Q: What does DFT (r2SCAN) give for lithium tantalum oxide (LiTaO₃) in Pnma?
A: The E_coh (SOC) is 6.35 eV per atom.

Q: What does DFT (r2SCAN) give for Ca2LaTaO6 in C2/m?
A: The E_coh (SOC) is 6.60 eV per atom.

Task: estimate the DFT (r2SCAN) result for yttrium iridium oxide (Y₃IrO₆) in R-3.
Answer: E_coh (SOC) 6.62 eV per atom

Task: estimate the DFT (r2SCAN) result for intermetallic TiWNi₁₄ in P4/mmm.
Answer: E_coh (SOC) 4.86 eV per atom

Task: estimate the DFT (r2SCAN) result for intermetallic ZrNi₂Pt in P4/mmm.
Answer: E_coh (SOC) 5.64 eV per atom

Task: estimate the DFT (r2SCAN) result for potassium lithium iridium fluoride (K₂LiIrF₆) in Fm-3m.
Answer: E_coh (SOC) 4.07 eV per atom

Task: estimate the DFT (r2SCAN) result for La3Ir in Cmcm.
Answer: E_coh (SOC) 4.96 eV per atom